Compound & Symmetry & Functional & Result \\
\hline
Co$_{7}$SnB$_{16}$O$_{32}$ & C2 & r²SCAN+U & volume of the unit cell 921.8 Å³; number of formula units Z 2 \\
BaCaY$_{4}$O$_{8}$ & F$\bar{4}$3m & MACE-MPA-0 (machine-learned potential) & volume of the unit cell 961.7 Å³; number of formula units Z 4 \\
Eu$_{5}$(BO$_{3}$)$_{3}$F & Pnma & r2SCAN & volume of the unit cell 982.8 Å³; number of formula units Z 4 \\
Sc2Ta2W3Re2 & P-3m1 & r²SCAN+rVV10 & volume of the unit cell 318.2 Å³; number of formula units Z 2; volume per atom 17.68 Å³ \\
Sc2SeN & P4/mmm & PBE & volume of the unit cell 64.84 Å³; number of atoms in the cell 4 \\
VFeCo3B5 & P21/m & r2SCAN & volume of the unit cell (Z = 2) 159.0 Å³ \\
LiScIr$_{4}$Si$_{4}$ & P4/mmm & PBEsol & volume of the unit cell (10 atoms) 155.5 Å³ \\
WIrO4 & Pmmm & PBE & volume of the unit cell (Z = 2) 136.1 Å³ \\
Ag$_{8}$S$_{3}$O & F$\bar{4}$3m & PBEsol & volume of the unit cell 1112 Å³; number of atoms in the cell 48 \\
InGaO$_{3}$ & R32 & RPBE+D3 & volume of the unit cell (hexagonal axes) 350.5 Å³; number of atoms in the cell 30 \\
CuSn$_{4}$ & Ccce & PBEsol & volume of the unit cell (Z = 4) 466.8 Å³; volume per atom 23.34 Å³ \\
FeRu$_{2}$ & I4/mmm & GAM & volume of the unit cell 80.24 Å³; number of formula units Z 2 \\
Fe$_{2}$Ni$_{9}$Ga & P4/mmm & r2SCAN & volume of the unit cell 131.2 Å³; number of formula units Z 1 \\
Ti6AgSn & P-6m2 & r²SCAN+SOC & volume of the unit cell 139.4 Å³; number of formula units Z 1 \\
ZrSnS$_{3}$ & Pnma & r²SCAN+rVV10 & volume of the unit cell 479.6 Å³; number of atoms in the cell 20; volume per atom 23.98 Å³ \\
SiGe5N8 & Pm & PET-MAD-S 1.6 (machine-learned potential) & volume of the unit cell 167.5 Å³; number of atoms in the cell 14 \\
Na$_{3}$AgBi$_{2}$O$_{6}$ & C2 & r2SCAN & volume of the unit cell (Z = 2) 328.1 Å³ \\
PbZnSeTe & R3m & MACE-MPA-0 (machine-learned potential) & volume of the unit cell (hexagonal axes) 407.2 Å³; number of formula units Z 3; volume per atom 33.93 Å³ \\
SnSiGe2 & P3m1 & GFN1-xTB (tight binding) & volume of the unit cell (4 atoms) 102.2 Å³ \\
Ho4Te3S4 & C2/m & r²SCAN+rVV10 & volume of the unit cell 591.1 Å³; number of formula units Z 2 \\
Hf2ZrCo3 & P4/mmm & PBEsol & volume of the unit cell (Z = 1) 90.89 Å³ \\
Pd4Au3In & I4/mmm & r2SCAN & volume of the unit cell 262.7 Å³; number of formula units Z 2; volume per atom 16.42 Å³ \\
MgCdO$_{2}$ & R3m & HSE06 & volume of the unit cell (hexagonal axes) 168.9 Å³; number of formula units Z 3; volume per atom 14.07 Å³ \\
SnO$_{2}$ & Fddd & MACE-MPA-0 (machine-learned potential) & volume of the unit cell (48 atoms) 1127 Å³ \\